Calculated properties

crystal & space group & theory & result \\
\hline
NbCs2Cl4F2 & C2/m & r2SCAN+rVV10 & electron DOS effective mass 12 m₀; effective density of states in the conduction band at 300 K 9.9e+20 per cm³; energy distance to the next-lowest conduction band with the same spin orientation 0.01 eV; valence-band density-of-states effective mass 13 m₀; valence-band effective DOS at 300 K 1.2e+21 per cm³; splitting between the top valence band and the next same-spin band 2.38 eV \\
Cu2MgSnS4 & I-42m & DFT (r2SCAN) & electron DOS effective mass 0.18 m₀; effective density of states in the conduction band at 300 K 1.9e+18 per cm³; CB1–CB2 separation 1.52 eV; effective mass of holes 0.97 m₀; valence-band density-of-states effective mass 2.0 m₀; valence-band effective DOS at 300 K 7.1e+19 per cm³ \\
Ga2Ba3N4 & C2/c & DFT (r2SCAN) & electron DOS effective mass 1.2 m₀; effective density of states in the conduction band at 300 K 3.1e+19 per cm³; CB1–CB2 separation 0.17 eV; effective mass of holes 1.8 m₀; valence-band density-of-states effective mass 4.2 m₀; valence-band effective DOS at 300 K 2.2e+20 per cm³ \\
WRb2Br6 & C2/m & r2SCAN+U+rVV10 & electron DOS effective mass 3.5 m₀; effective density of states in the conduction band at 300 K 1.6e+20 per cm³; energy distance to the next-lowest conduction band with the same spin orientation 0.99 eV; effective mass of holes 3.4 m₀; valence-band density-of-states effective mass 2.9 m₀; valence-band effective DOS at 300 K 1.2e+20 per cm³ \\